First-principles data

Q: What does r2SCAN give for V₅CdRb₄O₁₅Cl in #75?
A: The conventional cell volume is 465.9 Å³, the number of atoms in the cell is 26 and the volume per atom is 17.92 Å³.

Task: estimate the r2SCAN result for V₈Ni₂O₁₅ in #15.
Answer: conventional cell volume 979.0 Å³ and number of atoms in the cell 100

Q: What does PBEsol give for Fe₆ZrGe₆ in #191 (remark: not the ground state)?
A: The conventional cell volume (13 atoms) is 169.1 Å³.

Q: What does rVV10 give for SnGe₃Pb₃C₃ in #160?
A: The conventional cell volume (hexagonal axes, 30 atoms) is 633.0 Å³.